DFT results

According to r²SCAN+U, Fr2Fe3F8 [C2/m] has a unit cell volume (26 atoms) of 493.7 Å³ and a volume per atom of 18.99 Å³. At the PET-OMat-S (machine-learned potential) level, Hf₂S₂SeTe [P2₁/m] (remark: doubtful: it relaxed to a cell whose proportions differ from the given one's by over 8%) shows a volume of the unit cell (12 atoms) of 387.5 Å³ and a volume per atom of 32.29 Å³.